{"compound": "LaZn3", "space_group": "Pm-3m, No. 221", "method": "PBEsol", "conventional cell volume (4 atoms) [Å³]": 83.89}
{"compound": "NiPd2Sn", "space_group": "P4/mmm, No. 123", "method": "PET-OMAD-S (machine-learned potential)", "conventional cell volume (4 atoms) [Å³]": 58.64}
{"compound": "In3Al2Sb5", "space_group": "I-4m2, No. 119", "method": "HSE06", "conventional cell volume [Å³]": 653.2, "number of formula units Z": 2}
{"compound": "Y3Bi(CN2)6", "space_group": "R3", "method": "r2SCAN", "conventional cell volume (hexagonal axes, Z = 3) [Å³]": 1098}
{"compound": "Cd3Zn3SSe5", "space_group": "P3m1, No. 156", "method": "vdW-DF-cx", "conventional cell volume [Å³]": 307.5, "number of formula units Z": 1}
{"compound": "HfZr5N6", "space_group": "P-6m2, No. 187", "method": "HISS", "conventional cell volume (12 atoms) [Å³]": 141.2, "volume per atom [Å³]": 11.77}
{"compound": "La2Zr2O7", "space_group": "C2/m, No. 12", "method": "r2SCAN", "conventional cell volume (22 atoms) [Å³]": 401.1}
{"compound": "Mn2Ti3O8", "space_group": "C2/m, No. 12", "method": "MACE-MPA-0 (machine-learned potential)", "remark": "not the ground state", "conventional cell volume (Z = 2) [Å³]": 305.3}
{"compound": "TiTa", "space_group": "Imma", "method": "HSE06", "conventional cell volume [Å³]": 140.8, "number of atoms in the cell": 8, "volume per atom [Å³]": 17.61}
{"compound": "α-ZrSi", "space_group": "Pnma, No. 62", "method": "PBEsol", "conventional cell volume [Å³]": 138.5, "number of formula units Z": 4}
{"compound": "In3P2As", "space_group": "P3m1", "method": "PBE", "conventional cell volume (6 atoms) [Å³]": 166.1, "volume per atom [Å³]": 27.69}
{"compound": "CrMnSe2", "space_group": "Imm2", "method": "MACE-MPA-0 (machine-learned potential)", "conventional cell volume (16 atoms) [Å³]": 310.7, "volume per atom [Å³]": 19.42}
{"compound": "RhCoCu2Al6", "space_group": "P3m1, No. 156", "method": "r2SCAN", "conventional cell volume (Z = 1) [Å³]": 144.5}
{"compound": "Au3Cu", "space_group": "Pm-3m", "method": "PET-OMat-S (machine-learned potential)", "conventional cell volume (Z = 1) [Å³]": 65.91}
{"compound": "XA-type Mn2FeAl", "method": "PBEsol", "remark": "doubtful", "conventional cell volume (Z = 4) [Å³]": 180.5, "volume per atom [Å³]": 11.28}
{"compound": "Pd3Sn2", "space_group": "Ibam, No. 72", "method": "r2SCAN", "conventional cell volume (20 atoms) [Å³]": 375.0}